## C22H16N2O8 (P-1)
r²SCAN+rVV10 results
electric field gradient V<sub>zz</sub> at N: 2.30 ×10²¹ V/m²
η of the EFG at N: 0.79
N NQCC (absolute value): 1.14 MHz
frequency of the uppermost N NQR line: 1.08 MHz

## SrLaMg<sub>2</sub>Ru (P4/mmm, #123), 99Ru Mössbauer spectroscopy
r2SCAN results
Ru Mössbauer isomer shift with respect to ruthenium metal: -0.26 mm/s
e²qQ for Ru: 1.22 mm/s
electric field gradient V<sub>zz</sub> at Ru: 15.8 ×10²¹ V/m²
η of the EFG at Ru: 0.00

## La<sub>2</sub>Cd<sub>2</sub>Ge (Cmcm, #63), under uniaxial strain of -1.5% in the [100] direction
PBEsol results
cell volume per atom: 27.1 Å³ per atom

## Mg3Se2S (Cmc21), (100) surface
r²SCAN+rVV10 results
specific surface energy: 0.62 J/m^2

## BaYAuTe<sub>2</sub>Se (Cmcm, #63)
r²SCAN+rVV10 results
E(VB) − E(VB−1): 0.14 eV

## Cs<sub>2</sub>Na<sub>2</sub>ZrSe<sub>4</sub> (C222, #21)
GAM results
E<sub>f</sub>: -1.05 eV atom⁻¹

## Au<sub>8</sub>Sb (I4/mmm, #139)
r2SCAN results
lightness (L*): 87
CIELAB a* (+ red, − green): 1
CIELAB yellow-blue coordinate b*: 11
CIELAB chroma C*: 11

## niobium indium carbide (R3m, #160)
r2SCAN results
modulus of rigidity: 107 GPa
E-modulus: 265 GPa
Poisson's ratio σ: 0.24
volumetric mass density: 8.23 g/cc
inverse volume compressibility: 169 GPa
universal anisotropy index (5G_V/G<sub>R</sub> + K<sub>V</sub>/K<sub>R</sub> − 6): 0.12
expt.: Nb2InC (P63/mmc): density = 8.3 g/cm³ (theoretical density from lattice parameters)

## C22H32N2O11 (P1)
r²SCAN+rVV10 results
m<sub>h</sub>* (3° from a): 11 mₑ
hole mass 6° off the c-axis: 32 mₑ
effective hole mass at 3 degrees from the direction perpendicular to the a–c plane: 47 mₑ

## P6<sub>3</sub>/mmc tungsten diselenide (0001) on C2/m alumina(100)
r²SCAN+rVV10 with HSE06 band edges results
valence band offset E<sub>v</sub>(film) − E<sub>v</sub>(substrate): 2.75 eV
conduction band offset E<sub>c</sub>(film) − E<sub>c</sub>(substrate): -2.47 eV

## La<sub>2</sub>SnBi (Cmcm, #63)
r²SCAN+rVV10 results
NN Sn–Sn separation: 3.14 angstrom
NN La–Bi separation: 3.19 angstrom

## ordered MoSe<sub>0.5</sub>S<sub>1.5</sub> (P3m1, #156)
HSE06 with spin–orbit coupling results
undoped a-axis Seebeck coefficient at 600 K: -303 μV K⁻¹
undoped a-axis Seebeck coefficient at 900 K: -188 μV K⁻¹